Zr3Si2 (P4/mbm, #127) was studied in r2SCAN, where its superconducting energy gap equals 0.077 meV, its London penetration length equals 66 nm, its coherence length equals 660 nm, its phonon-enhanced Sommerfeld coefficient equals 13 mJ/(K² mol of formula units), its spin-summed density of states at the Fermi energy equals 0.78 per eV per atom and its intraband plasma frequency Ω_p equals 3.5 eV.
Fe67Si10B5P18 metallic glass (at.%) was studied in r2SCAN (remark: a learned potential made the glass), where its mass density (ρ) equals 6.67 g cm⁻³.
TiAu4 (C2/m, #12) was studied in r2SCAN, where its cell volume per atom equals 17.2 Å3/atom.
Within r2SCAN, GeSi4C5 (Cm, #8) is found to have a Ge-site bond length averaged over the 4 nearest neighbours of 1.964 Å.